Calculated properties

compound & symmetry & theory & remark & result \\
\hline
V2Si2O9 & Pmn21 & DFT-r2SCAN & - & net moment 0.00 μB/formula unit \\
triclinic iron pyroborate (Fe2B2O5) & P-1 & rev-vdW-DF2 & in its own antiferromagnetic order & magnetic moment 0.00 μB/formula unit \\
titanite (calcium titanium silicate) & C2/c & HSE06+D3 & - & magnetic moment per formula unit 0.00 μB \\
cubic Li6NBr3 & Fm-3m & r²SCAN+rVV10 & - & magnetic moment 0.00 μB/formula unit \\
monoclinic Rb2CuP3S9 & P21 & HSEsol & - & total magnetic moment 0.00 μB/formula unit \\
BiMnO3 & Pnma & BEEF-vdW & - & total spin moment 4.0 μB per formula unit \\
trigonal Ni8Al7Sn2 & P-3m1 & DFT-r2SCAN & - & total magnetic moment 0.00 μB/formula unit \\
Cs2Cu2TiGeO6 & P2/c & r²SCAN+rVV10 & - & magnetic moment 0.00 μB per formula unit \\
tetragonal Li2CuVS4 & P-42m & DFT-r2SCAN & - & net magnetic moment 0.00 μB per formula unit \\
α-LiAlO2 & R-3m & PBE0 & - & total magnetization 0.00 μB per formula unit \\
CaAlO(BO3) & P63 & DFT-r2SCAN & - & magnetic moment per formula unit 0.00 μB \\
iridarsenite (iridium diarsenide) & - & DFT-PBE & - & total magnetic moment per formula unit 0.00 μ_B \\
orthorhombic Co2F5 & Immm & r²SCAN+U & - & total spin moment 0.00 μB per formula unit \\
Cs2Pt & P42/mnm & DFT-PBE & - & net moment 0.00 μB/formula unit \\
triclinic Sc7InCr8Te8O48 & P-1 & r²SCAN+U & - & net moment 0.00 μB/formula unit \\
α-dicobalt silicide & - & DFT (LDA) & - & total spin moment 0.16 μB per formula unit \\